Computed values

## ZnNi3Zr3 (space group Cmcm, no. 63)
r²SCAN results
main component Vzz of the EFG tensor at Zn: 7.93 ×10²¹ V/m²
asymmetry parameter of the electric field gradient at Zn: 0.45
size of the Zn NMR quadrupolar coupling CQ: 23.4 MHz
highest zero-field quadrupole resonance frequency of the Zn nuclei: 6.77 MHz

## GaSc4TeSe2 (space group P2/m, no. 10)
r²SCAN results
plasma frequency: 3.36 eV
root-mean-square Fermi velocity: 4.73 ×10⁵ m/s
resistivity–mean free path product (ρλ): 21.7 ×10⁻¹⁶ Ω m²
minimum plasma frequency: 2.85 eV
maximum plasma frequency: 3.73 eV
product of resistivity and electron mean free path along the most favourable axis: 16.9 ×10⁻¹⁶ Ω m²

## ZnRh2B(110) surface (space group Cmcm, no. 63), 13.9 Å thick film
HISS results
theoretical electronic band gap: 0.00 eV

## HMnCl3 (space group P-1, no. 2), 2D sheet, 2-layer
rVV10 results
remark: not the ground state
cleaving energy: 0.23 J m⁻²